DFT results

Compound & Space group & Method & Lowest Γ-point phonon frequency excluding acoustic modes (imaginary reported as negative) [cm-1] \\
\hline
Sn$_3$Si$_2$C$_3$ & Fmm2 & PBEsol & 18.09 \\
NbIr2Ga & I4/mmm & r2SCAN & 116.5 \\
TaNbCo & Fmmm & SevenNet-l3i5 (machine-learned potential) & 79.07 \\
Rb$_2$AcYTe$_4$ & P2/m & SevenNet-l3i5 (machine-learned potential) & 26.09 \\